First-principles data

We ran r2SCAN on Sc2CoIn8 [P4/mmm] and found that its unit cell volume is 236.9 Å³, its number of formula units Z is 1 and its volume per atom is 21.54 Å³. We ran r2SCAN on TiAuAl [P-6m2] and found that its unit cell volume (Z = 1) is 49.51 Å³ and its volume per atom is 16.50 Å³.